Calculated properties

[r2SCAN+U] RbPu3O9 (space group P-1): energy above hull = 164 meV/atom, states at Fermi level = 0.06 per eV per atom, unenhanced Sommerfeld coefficient = 1.9 mJ/(mol K²), density = 6.89 g/cm³, states at Fermi level with spin-orbit coupling = 0.07 per eV per atom
[r2SCAN+rVV10] monoclinic K3NpSe6V2 (space group C2/m): energy above hull = 6 meV/atom, cohesive energy = 4.20 eV/atom, states at Fermi level = 0.61 per eV per atom, unenhanced Sommerfeld coefficient = 17.3 mJ/(mol K²), density = 5.06 g/cm³, formation energy with spin-orbit coupling = -1.385 eV/atom
[r2SCAN] orthorhombic AgCa2Si3 (space group Fddd): energy above hull = 0.0 meV/atom, cohesive energy = 4.02 eV/atom, states at Fermi level = 0.17 per eV per atom, unenhanced Sommerfeld coefficient = 2.40 mJ/(mol K²), density = 3.51 g/cm³
[r2SCAN] hexagonal AuBaSn (space group P-6m2): energy above hull = 28 meV/atom, cohesive energy = 3.69 eV/atom, states at Fermi level = 0.56 per eV per atom, unenhanced Sommerfeld coefficient = 3.96 mJ/(mol K²), density = 8.01 g/cm³, formation energy with spin-orbit coupling = -0.786 eV/atom
[r2SCAN] hexagonal AgCa3Ga3Ge2 (space group P-62m): energy above hull = 29 meV/atom, cohesive energy = 3.38 eV/atom, states at Fermi level = 0.19 per eV per atom, unenhanced Sommerfeld coefficient = 3.96 mJ/(mol K²), density = 5.12 g/cm³
[r2SCAN] tetragonal FeGa2NiPt2Ti2 (space group P-4m2): energy above hull = 43 meV/atom, cohesive energy = 5.14 eV/atom, states at Fermi level = 0.48 per eV per atom, unenhanced Sommerfeld coefficient = 9.12 mJ/(mol K²), density = 11 g/cm³, formation energy with spin-orbit coupling = -0.666 eV/atom
[r2SCAN] orthorhombic Au6NiPd5 (space group Immm): energy above hull = 42 meV/atom, cohesive energy = 3.87 eV/atom, states at Fermi level = 0.48 per eV per atom, unenhanced Sommerfeld coefficient = 13.6 mJ/(mol K²), density = 15.41 g/cm³, formation energy with spin-orbit coupling = -0.070 eV/atom
[r2SCAN] trigonal IrTi4W (space group P-3m1): energy above hull = 56 meV/atom, cohesive energy = 6.01 eV/atom, states at Fermi level = 1.09 per eV per atom, unenhanced Sommerfeld coefficient = 15.42 mJ/(mol K²), density = 9.99 g/cm³, formation energy with spin-orbit coupling = -0.367 eV/atom
[r2SCAN] orthorhombic CuLa3Ni3 (space group Cmcm): energy above hull = 3 meV/atom, cohesive energy = 4.48 eV/atom, states at Fermi level = 0.70 per eV per atom, unenhanced Sommerfeld coefficient = 11.48 mJ/(mol K²), density = 7.62 g/cm³
[r2SCAN] cubic Co4FeSc (space group F-43m): energy above hull = 69 meV/atom, cohesive energy = 4.74 eV/atom, states at Fermi level = 0.93 per eV per atom, unenhanced Sommerfeld coefficient = 13.14 mJ/(mol K²), density = 7.37 g/cm³
[r2SCAN] Y2Pd9Zn (space group P4/mmm): energy above hull = 27 meV/atom, cohesive energy = 4.57 eV/atom, states at Fermi level = 0.76 per eV per atom, unenhanced Sommerfeld coefficient = 21.6 mJ/(mol K²), density = 10.18 g/cm³
[r2SCAN] cubic CoIrMnSi (space group F-43m): energy above hull = 0.0 meV/atom, cohesive energy = 5.50 eV/atom, states at Fermi level = 0.22 per eV per atom, unenhanced Sommerfeld coefficient = 2.08 mJ/(mol K²), density = 11.22 g/cm³, formation energy with spin-orbit coupling = -0.557 eV/atom
[r2SCAN+rVV10] NbS2 (space group P1): energy above hull = 32 meV/atom, cohesive energy = 5.50 eV/atom, states at Fermi level = 0.49 per eV per atom, unenhanced Sommerfeld coefficient = 3.51 mJ/(mol K²), density = 4.38 g/cm³ [measured: NbS2 (2H, P63/mmc): Sommerfeld coefficient = 18 mJ/(mol K²) (approximate value); NbS2 (phase not stated): cohesive energy = 5.68 eV per atom; NbS2 (rhombohedral, R3m): density = 4.4 g/cm³ (298 K)]
[r2SCAN] trigonal AgAl2CaGa2 (space group P-3m1): energy above hull = 124 meV/atom, cohesive energy = 3.19 eV/atom, states at Fermi level = 0.29 per eV per atom, unenhanced Sommerfeld coefficient = 4.14 mJ/(mol K²), density = 4.89 g/cm³
[r2SCAN] trigonal AgIn6Sr2 (space group P-3m1): energy above hull = 44 meV/atom, cohesive energy = 2.72 eV/atom, states at Fermi level = 0.44 per eV per atom, unenhanced Sommerfeld coefficient = 9.27 mJ/(mol K²), density = 6.60 g/cm³
[r2SCAN] ScNi2RhB (space group P4/mmm): energy above hull = 97 meV/atom, cohesive energy = 5.55 eV/atom, states at Fermi level = 0.65 per eV per atom, unenhanced Sommerfeld coefficient = 7.65 mJ/(mol K²), density = 7.41 g/cm³
[r2SCAN] monoclinic CSe3Zr3 (space group P2_1/m): energy above hull = 21 meV/atom, cohesive energy = 6.06 eV/atom, states at Fermi level = 0.24 per eV per atom, unenhanced Sommerfeld coefficient = 3.92 mJ/(mol K²), density = 6.18 g/cm³
[r2SCAN] cubic GeP3Y4 (space group Pm-3m): energy above hull = 77 meV/atom, cohesive energy = 5.39 eV/atom, states at Fermi level = 0.27 per eV per atom, unenhanced Sommerfeld coefficient = 5.20 mJ/(mol K²), density = 4.61 g/cm³
[r2SCAN] monoclinic Ag2Au5 (space group C2/c): energy above hull = 13 meV/atom, cohesive energy = 3.31 eV/atom, states at Fermi level = 0.27 per eV per atom, unenhanced Sommerfeld coefficient = 4.55 mJ/(mol K²), density = 16.29 g/cm³, formation energy with spin-orbit coupling = -0.045 eV/atom
[r2SCAN] Mg8Pt2Zn (space group Immm): energy above hull = 37 meV/atom, cohesive energy = 2.85 eV/atom, states at Fermi level = 0.34 per eV per atom, unenhanced Sommerfeld coefficient = 8.7 mJ/(mol K²), density = 5.26 g/cm³, formation energy with spin-orbit coupling = -0.423 eV/atom
[r2SCAN] monoclinic Ag2Al3La2 (space group C2/m): energy above hull = 61 meV/atom, cohesive energy = 3.87 eV/atom, states at Fermi level = 0.56 per eV per atom, unenhanced Sommerfeld coefficient = 9.17 mJ/(mol K²), density = 6.01 g/cm³
[r2SCAN] orthorhombic AsLiYb (space group Pnma): energy above hull = 9 meV/atom, cohesive energy = 3.36 eV/atom, states at Fermi level = 0.19 per eV per atom, unenhanced Sommerfeld coefficient = 1.35 mJ/(mol K²), density = 7.10 g/cm³, formation energy with spin-orbit coupling = -1.183 eV/atom
[r2SCAN] cubic Ni6Sc3Zn2 (space group Im-3m): energy above hull = 0.0 meV/atom, cohesive energy = 4.37 eV/atom, states at Fermi level = 0.47 per eV per atom, unenhanced Sommerfeld coefficient = 12.1 mJ/(mol K²), density = 6.59 g/cm³
[r2SCAN] rhombohedral NiRu2Y4 (space group R-3m): energy above hull = 55 meV/atom, cohesive energy = 5.11 eV/atom, states at Fermi level = 0.47 per eV per atom, unenhanced Sommerfeld coefficient = 7.84 mJ/(mol K²), density = 6.66 g/cm³